Calculated properties

## stannite CZGeSe
r2SCAN meta-GGA results
cell volume (16 atoms): 348.3 Å³

## WTiV₂Si₄ (Pmm2, no. 25)
MACE-MPA-0 (machine-learned potential) results
remark: doubtful: it relaxed to a cell whose proportions differ from the given one's by over 8%
cell volume: 109.4 Å³
number of formula units Z: 1

## Zr₂SiAsTe₂ (P4̄m2, no. 115)
BEEF-vdW results
cell volume: 145.1 Å³
number of atoms in the cell: 6

## SrZrAs₂O₈ (C2/m, no. 12)
r2SCAN meta-GGA results
cell volume (24 atoms): 359.8 Å³

## half-Heusler HfPdSn
r2SCAN meta-GGA results
cell volume: 252.2 Å³
number of formula units Z: 4

## C₂₂H₂₄Se₄ (P1̄, no. 2)
r2SCAN+D3(BJ) results
cell volume: 1041 Å³
number of atoms in the cell: 100

## LuBi₃O₆ (R3̄, no. 148)
r2SCAN meta-GGA results
cell volume (hexagonal axes): 1013 Å³
number of formula units Z: 6

## HfTaSi4 (F222)
PET-OMat-S (machine-learned potential) results
cell volume (24 atoms): 370.2 Å³
volume per atom: 15.42 Å³